Simulation summary

| Formula | Symmetry | Theory | Result |
|---|---|---|---|
| Fr2NaAcF6 | Fm-3m | r2SCAN shifted to the HSE06 gap + spin-orbit coupling | n(0) 1.54; high-frequency dielectric constant ε∞ 2.39; refractive index at a wavelength of 589 nm 1.55; Abbe number (νd) 77; direct-transition absorption onset at α = 1 × 10⁴ cm⁻¹ 7.97 eV; calculated absorption edge offset above Eg 0.44 eV |
| Li2AgTcCl8 | C2/m | r2SCAN shifted to the HSE06 gap | n(0) 2.41; high-frequency dielectric constant ε∞ 5.82; Δn(λ → ∞) 0.964; 589 nm birefringence 3.047; direct-transition absorption onset at α = 1 × 10⁴ cm⁻¹ 1.37 eV |
| KTiPSe5 | C2/m | r2SCAN+rVV10 shifted to the HSE06 gap | n(0) 2.66; high-frequency dielectric constant ε∞ 7.05; refractive index at a wavelength of 589 nm 3.68; Δn(λ → ∞) 0.326; 589 nm birefringence 1.993; direct-transition absorption onset at α = 1 × 10⁴ cm⁻¹ 1.79 eV |
| KU2O6 | F-43m | r2SCAN+U shifted to the HSE06 gap | n(0) 2.07; high-frequency dielectric constant ε∞ 4.28; refractive index at a wavelength of 589 nm 2.14; Abbe number (νd) 21; direct-transition absorption onset at α = 1 × 10⁴ cm⁻¹ 4.43 eV; calculated absorption edge offset above Eg 1.43 eV |